Calculated properties

1. Ag14MgGe (Amm2): DFT (r2SCAN) conventional cell volume 555.5 Å³, number of atoms in the cell 32, volume per atom 17.36 Å³
2. RaHCl3 (P21/c): r2SCAN+rVV10 unit cell volume 545.0 Å³, number of atoms in the cell 20, volume per atom 27.25 Å³
3. ordered Na0.8Li0.2F (I4/mmm): DFT (r2SCAN) unit cell volume (20 atoms) 228.7 Å³, volume per atom 11.44 Å³
4. AlGa5Sc (P4/mmm): DFT (r2SCAN) unit cell volume 127.1 Å³, number of formula units Z 1, volume per atom 18.16 Å³
5. PdRhLaSbAs (P4/nmm): DFT (PBEsol) cell volume V 201.2 Å³, number of atoms in the cell 10, volume per atom 20.12 Å³
6. ZrTiBa2O6 (P4/mmm): SevenNet-l3i5 (machine-learned potential) cell volume V 143.3 Å³, number of formula units Z 1
7. TaCs2OBrCl4 (I4mm): DFT (r2SCAN) unit cell volume (Z = 2) 571.1 Å³
8. ilmenite-type VCoO3 (R-3): PET-OMat-S (machine-learned potential) unit-cell volume (hexagonal axes, Z = 6) 310.8 Å³, volume per atom 10.36 Å³
9. WSCl4 (I4): r2SCAN+D4 conventional cell volume 333.8 Å³, number of atoms in the cell 12
10. Al5InSb6 (P31m): AM05 unit cell volume (12 atoms) 365.9 Å³, volume per atom 30.50 Å³
11. PtHfTe4 (P1): r2SCAN+D3(BJ) unit-cell volume 696.3 Å³, number of formula units Z 4
12. MoTlS2 (P6_3/mmc): r2SCAN+rVV10 unit cell volume (Z = 2) 160.8 Å³